Calculated properties

According to r2SCAN, TbPdSn (Pnma) has a mean atoms-in-molecules (AIM) charge on Tb of 1.59 e, a mean atoms-in-molecules (AIM) charge on Pd of -1.18 e and a mean atoms-in-molecules (AIM) charge on Sn of -0.41 e.
According to r2SCAN, InCr₅Se₈ (F4̄3m) has a mean atoms-in-molecules (AIM) charge on In of 1.15 e, a mean atoms-in-molecules (AIM) charge on Cr of 1.21 e and a mean atoms-in-molecules (AIM) charge on Se of -0.90 e.